Computed values

- MgAg4Bi2 in P-3: r2SCAN+rVV10 conventional cell volume 1765 Å³, number of atoms in the cell 77
- tetragonal KAlF4 in P4/mbm: r2SCAN+rVV10 unit cell volume (Z = 2) 152.9 Å³
- β-Si3N4: PET-OMAD-S (machine-learned potential) conventional cell volume (Z = 2) 146.9 Å³, volume per atom 10.49 Å³
- NaCrOS in I41md: r2SCAN meta-GGA unit cell volume 434.6 Å³, number of atoms in the cell 32
- orthorhombic FeNiP in Pnma: r2SCAN meta-GGA unit-cell volume (Z = 4) 133.3 Å³, volume per atom 11.11 Å³
- tetragonal Ti4Cr4Si7 in I4/mmm: r2SCAN meta-GGA unit cell volume 828.0 Å³, number of atoms in the cell 60
- orthorhombic InAl2As2Sb in Imm2: PET-MAD-S 1.6 (machine-learned potential) cell volume (Z = 2) 320.0 Å³, volume per atom 26.67 Å³
- monoclinic Sr16Ni15PdO48 in Cm: r2SCAN+U unit cell volume 1942 Å³, number of formula units Z 2
- trigonal PbVAsO6 in P312: PET-OMat-S (machine-learned potential) volume of the conventional unit cell 120.0 Å³, number of atoms in the cell 9
- cubic LaFeO3 in Pm-3m: SevenNet-0 (machine-learned potential) volume of the conventional unit cell (5 atoms) 61.88 Å³, volume per atom 12.38 Å³
- ZrTiN2 in I41/amd: r2SCAN meta-GGA unit-cell volume 174.0 Å³, number of atoms in the cell 16
- cubic Cs2TlAlF6 in Fm-3m: r2SCAN meta-GGA cell volume V 739.6 Å³, number of atoms in the cell 40
- monoclinic Hf2TaNbS4Se4 in C2/m: r2SCAN+rVV10 unit-cell volume 532.5 Å³, number of formula units Z 2, volume per atom 22.19 Å³
- triclinic KSeO4 in P-1: HSE06 hybrid DFT unit cell volume (12 atoms) 219.2 Å³
- triclinic ZnAsSe2S in P-1: rVV10 conventional cell volume 236.5 Å³, number of atoms in the cell 10
- orthorhombic NbO2F in Pmma: r2SCAN meta-GGA unit-cell volume (Z = 2) 119.8 Å³
- rhombohedral HfGe4SiN8 in R3m: DFT (PBEsol) conventional cell volume (hexagonal axes) 430.7 Å³, number of formula units Z 3
- rhombohedral KPdCrF6 in R3: r2SCAN meta-GGA unit-cell volume (hexagonal axes) 401.8 Å³, number of formula units Z 3
- rhombohedral Ba3H4Cl in R3: r2SCAN+rVV10 unit cell volume (hexagonal axes) 1101 Å³, number of formula units Z 6, volume per atom 22.94 Å³
- Ti4NiCu in P4/mmm: r2SCAN meta-GGA conventional cell volume (Z = 1) 88.96 Å³
- tetragonal NbCu3 in I4/mmm: r2SCAN meta-GGA unit cell volume 105.1 Å³, number of atoms in the cell 8, volume per atom 13.13 Å³
- hexagonal RbCuTe in P63/mmc: r2SCAN+rVV10 volume of the conventional unit cell 181.2 Å³, number of atoms in the cell 6, volume per atom 30.20 Å³
- Zn2TeSe in P-4m2: vdW-DF-cx cell volume 101.6 Å³, number of formula units Z 1
- CaCO3 in C2221: r2SCAN meta-GGA unit cell volume 201.2 Å³, number of atoms in the cell 20, volume per atom 10.06 Å³
- triclinic Au2SbSe3 in P-1: r2SCAN+rVV10 volume of the conventional unit cell 317.4 Å³, number of atoms in the cell 12
- Sr4(CN2)N2 in Pnma: HSE06 hybrid DFT cell volume (Z = 4) 681.5 Å³
- rhombohedral Cd4HgSSe4 in R3m: PET-OMat-S (machine-learned potential) unit cell volume (hexagonal axes) 879.1 Å³, number of formula units Z 3
- tetragonal SrMg3Ge in I4mm: r2SCAN meta-GGA volume of the unit cell (Z = 2) 259.8 Å³
- monoclinic YNbO4 in C2/m: r2SCAN meta-GGA volume of the unit cell (Z = 4) 367.0 Å³
- tetragonal ScTaCN in P4/nmm: r2SCAN meta-GGA cell volume V (8 atoms) 89.36 Å³, volume per atom 11.17 Å³
- cubic MnCo7 in Fm-3m: r2SCAN meta-GGA volume of the conventional unit cell (Z = 4) 356.8 Å³, volume per atom 11.15 Å³
- ZnMoSe4 in P2/c: PET-OMAD-S (machine-learned potential) volume of the conventional unit cell (12 atoms) 258.8 Å³